Calculated properties

We ran DFT-r2SCAN on orthorhombic Nb2Co7 in #69 and found that its constant-volume heat capacity at 50 K is 46.8 J/(mol K), its constant-volume heat capacity at 100 K is 128.7 J/(mol K), its constant-volume heat capacity at 200 K is 190.8 J/(mol K), its constant-volume heat capacity at 298 K is 207.9 J/(mol K), its constant-volume heat capacity at 600 K is 220.5 J/(mol K) and its constant-volume heat capacity at 1000 K is 223.2 J/(mol K).
When rhombohedral TbH2Br in #166 is calculated with r2SCAN+rVV10, the constant-volume heat capacity at 50 K is 20.4 J/(mol K), the constant-volume heat capacity at 100 K is 38.4 J/(mol K), the constant-volume heat capacity at 200 K is 50.0 J/(mol K), the constant-volume heat capacity at 298 K is 59.2 J/(mol K), the constant-volume heat capacity at 600 K is 80.8 J/(mol K) and the constant-volume heat capacity at 1000 K is 91.2 J/(mol K).
We ran DFT-r2SCAN on orthorhombic PbUO4 (lead uranate) in #57 and found that its constant-volume heat capacity at 50 K is 37.8 J/(mol K), its constant-volume heat capacity at 100 K is 71.4 J/(mol K), its constant-volume heat capacity at 200 K is 109.2 J/(mol K), its constant-volume heat capacity at 298 K is 126.0 J/(mol K), its constant-volume heat capacity at 600 K is 142.2 J/(mol K) and its constant-volume heat capacity at 1000 K is 147.0 J/(mol K).
When orthorhombic Ti2Ge3Si in #51 is calculated with DFT-r2SCAN, the constant-volume heat capacity at 50 K is 23.4 J/(mol K), the constant-volume heat capacity at 100 K is 74.4 J/(mol K), the constant-volume heat capacity at 200 K is 121.8 J/(mol K), the constant-volume heat capacity at 298 K is 136.2 J/(mol K), the constant-volume heat capacity at 600 K is 146.4 J/(mol K) and the constant-volume heat capacity at 1000 K is 148.2 J/(mol K).
We ran r2SCAN+rVV10 on K2MgSn2S6 in C2/m and found that its constant-volume heat capacity at 50 K is 64 J/(mol K), its constant-volume heat capacity at 100 K is 152 J/(mol K), its constant-volume heat capacity at 200 K is 229 J/(mol K), its constant-volume heat capacity at 298 K is 252 J/(mol K), its constant-volume heat capacity at 600 K is 268 J/(mol K) and its constant-volume heat capacity at 1000 K is 272 J/(mol K).
We ran r2SCAN+rVV10 on monoclinic AgInGa4Te8 in #5 and found that its constant-volume heat capacity at 50 K is 164 J/(mol K), its constant-volume heat capacity at 100 K is 266 J/(mol K), its constant-volume heat capacity at 200 K is 323 J/(mol K), its constant-volume heat capacity at 298 K is 337 J/(mol K), its constant-volume heat capacity at 600 K is 346 J/(mol K) and its constant-volume heat capacity at 1000 K is 349 J/(mol K).
We ran DFT-r2SCAN on tetragonal ZnBeS2 in #122 and found that its constant-volume heat capacity at 50 K is 13.6 J/(mol K), its constant-volume heat capacity at 100 K is 36.0 J/(mol K), its constant-volume heat capacity at 200 K is 67.2 J/(mol K), its constant-volume heat capacity at 298 K is 81.6 J/(mol K), its constant-volume heat capacity at 600 K is 94.4 J/(mol K) and its constant-volume heat capacity at 1000 K is 97.6 J/(mol K).
When orthorhombic BaB4Se7 in #31 is calculated with DFT-r2SCAN, the constant-volume heat capacity at 50 K is 70 J/(mol K), the constant-volume heat capacity at 100 K is 140 J/(mol K), the constant-volume heat capacity at 200 K is 209 J/(mol K), the constant-volume heat capacity at 298 K is 246 J/(mol K), the constant-volume heat capacity at 600 K is 283 J/(mol K) and the constant-volume heat capacity at 1000 K is 293 J/(mol K).
We ran r2SCAN+U on KCrV2O7 in P2/c and found that its constant-volume heat capacity at 50 K is 29 J/(mol K), its constant-volume heat capacity at 100 K is 80 J/(mol K), its constant-volume heat capacity at 200 K is 157 J/(mol K), its constant-volume heat capacity at 298 K is 200 J/(mol K), its constant-volume heat capacity at 600 K is 249 J/(mol K) and its constant-volume heat capacity at 1000 K is 264 J/(mol K).
We ran DFT-r2SCAN on monoclinic Ti2O(PO4)2 in #12 and found that its constant-volume heat capacity at 50 K is 21 J/(mol K), its constant-volume heat capacity at 100 K is 73 J/(mol K), its constant-volume heat capacity at 200 K is 157 J/(mol K), its constant-volume heat capacity at 298 K is 209 J/(mol K), its constant-volume heat capacity at 600 K is 280 J/(mol K) and its constant-volume heat capacity at 1000 K is 306 J/(mol K).
When monoclinic Sr3AsP in #14 is calculated with r2SCAN+rVV10, the constant-volume heat capacity at 50 K is 51.0 J/(mol K), the constant-volume heat capacity at 100 K is 92.5 J/(mol K), the constant-volume heat capacity at 200 K is 115.0 J/(mol K), the constant-volume heat capacity at 298 K is 120.0 J/(mol K), the constant-volume heat capacity at 600 K is 123.5 J/(mol K) and the constant-volume heat capacity at 1000 K is 124.5 J/(mol K).
When half-Heusler MgNiSb in #216 is calculated with DFT-r2SCAN, the constant-volume heat capacity at 50 K is 18.0 J/(mol K), the constant-volume heat capacity at 100 K is 45.0 J/(mol K), the constant-volume heat capacity at 200 K is 64.8 J/(mol K), the constant-volume heat capacity at 298 K is 69.9 J/(mol K), the constant-volume heat capacity at 600 K is 73.5 J/(mol K) and the constant-volume heat capacity at 1000 K is 74.4 J/(mol K).
We ran DFT-r2SCAN on hexagonal KZn4SbO7 in #186 and found that its constant-volume heat capacity at 50 K is 53 J/(mol K), its constant-volume heat capacity at 100 K is 126 J/(mol K), its constant-volume heat capacity at 200 K is 211 J/(mol K), its constant-volume heat capacity at 298 K is 256 J/(mol K), its constant-volume heat capacity at 600 K is 303 J/(mol K) and its constant-volume heat capacity at 1000 K is 316 J/(mol K).
In the lab, CrO3 (Ama2) shows a heat capacity of 69.3 J/(mol K) (298 K). When orthorhombic CrO3 (chromium trioxide) in #40 is calculated with r2SCAN+rVV10, the constant-volume heat capacity at 50 K is 19.6 J/(mol K), the constant-volume heat capacity at 100 K is 36.0 J/(mol K), the constant-volume heat capacity at 200 K is 57.2 J/(mol K), the constant-volume heat capacity at 298 K is 69.6 J/(mol K), the constant-volume heat capacity at 600 K is 87.6 J/(mol K) and the constant-volume heat capacity at 1000 K is 94.8 J/(mol K).
We ran DFT-r2SCAN on tetragonal TaO2 (tantalum dioxide) in #88 and found that its constant-volume heat capacity at 50 K is 9.0 J/(mol K), its constant-volume heat capacity at 100 K is 24.3 J/(mol K), its constant-volume heat capacity at 200 K is 45.9 J/(mol K), its constant-volume heat capacity at 298 K is 57.6 J/(mol K), its constant-volume heat capacity at 600 K is 69.3 J/(mol K) and its constant-volume heat capacity at 1000 K is 72.9 J/(mol K).
When rhombohedral Mg2ScTaO6 in #146 is calculated with DFT-r2SCAN, the constant-volume heat capacity at 50 K is 15 J/(mol K), the constant-volume heat capacity at 100 K is 59 J/(mol K), the constant-volume heat capacity at 200 K is 142 J/(mol K), the constant-volume heat capacity at 298 K is 186 J/(mol K), the constant-volume heat capacity at 600 K is 230 J/(mol K) and the constant-volume heat capacity at 1000 K is 242 J/(mol K).